formula & symmetry & method & result \\
\hline
hexagonal LuSeH & #187 & PBEsol+D3(BJ) & unit-cell volume 43.14 Å³; number of atoms in the cell 3; volume per atom 14.38 Å³ \\
tetragonal B₂In₃N₄P & #119 & PET-OMAD-S (machine-learned potential) & unit-cell volume 251.2 Å³; number of formula units Z 2 \\
orthorhombic RuI₂Br & #40 & r²SCAN+rVV10 & unit-cell volume (Z = 4) 496.5 Å³ \\
monoclinic In₂Bi₂Sb₂Te₉ & #12 & rVV10 & unit-cell volume (30 atoms) 1028 Å³ \\
tetragonal RhFeBaP₂ & #119 & MACE-MPA-0 (machine-learned potential) & unit-cell volume 192.9 Å³; number of atoms in the cell 10 \\
monoclinic CrTiHf₂N₄ & #10 & DFT-r2SCAN & unit-cell volume (8 atoms) 83.42 Å³; volume per atom 10.43 Å³ \\
hexagonal WSiC₂ & #186 & DFT-PBEsol & unit-cell volume 92.23 Å³; number of formula units Z 2 \\
triclinic SrB₂SiS₆ & #1 & MACE-MPA-0 (machine-learned potential) & unit-cell volume 187.6 Å³; number of atoms in the cell 10 \\
orthorhombic ordered Mg₃PdAl₀.₅Ga₀.₅ & #25 & DFT-PBEsol & unit-cell volume (10 atoms) 189.2 Å³ \\
cubic Cd₂LaCa & #225 & mBEEF & unit-cell volume 467.2 Å³; number of formula units Z 4 \\
cubic Cd₂C & #225 & r²SCAN+rVV10 & unit-cell volume 197.2 Å³; number of atoms in the cell 12; volume per atom 16.43 Å³ \\
orthorhombic Ni₂RuTi₃As₃ & #38 & DFT-PBE & unit-cell volume 258.5 Å³; number of atoms in the cell 18 \\
CsCl-type ZnLa & #221 & DFT-PBE & unit-cell volume (Z = 1) 53.30 Å³; volume per atom 26.65 Å³ \\
Sc3FeCo8 & R3m & DFT-r2SCAN & unit-cell volume (hexagonal axes, Z = 3) 473.0 Å³ \\
tetragonal Ni₉PtFeMn & #99 & MACE-MPA-0 (machine-learned potential) & unit-cell volume (Z = 1) 139.4 Å³ \\
monoclinic Ga₃AlPAs₂Sb & #8 & GFN1-xTB (tight binding) & unit-cell volume 386.2 Å³; number of formula units Z 2 \\
tetragonal InTa₈ & #139 & DFT-HSE06 & unit-cell volume 332.8 Å³; number of formula units Z 2 \\
trigonal Al₉Sc₂Zr & #164 & PET-OMAD-S (machine-learned potential) & unit-cell volume 202.4 Å³; number of atoms in the cell 12; volume per atom 16.87 Å³ \\
monoclinic Sm₂PrRb₃Se₆ & #12 & r²SCAN+rVV10 & unit-cell volume (24 atoms) 763.0 Å³ \\
tetragonal LaCa₃Te₄ & #139 & r²SCAN+rVV10 & unit-cell volume 517.6 Å³; number of atoms in the cell 16 \\
Cs2AsSe2 & C2/m & r²SCAN+rVV10 & unit-cell volume (Z = 4) 769.0 Å³; volume per atom 38.45 Å³ \\
SbSeCl & P3m1 & rVV10 & unit-cell volume 85.77 Å³; number of formula units Z 1 \\
orthorhombic Mn₄Cu₃O₁₂ & #71 & r²SCAN+U & unit-cell volume 360.2 Å³; number of formula units Z 2 \\
tetragonal Ag₂Cs₃I & #123 & DFT-r2SCAN & unit-cell volume 276.4 Å³; number of atoms in the cell 6 \\